First-principles data

Calculations on SnGaInZnN4 in Aem2, no. 39 (ordering with Cm symmetry, 100% of pairs unlike) with LDA (remark: doubtful: it includes the strain energy of another functional's geometry) yield a ΔE vs. Pm order of -42.25 meV per atom.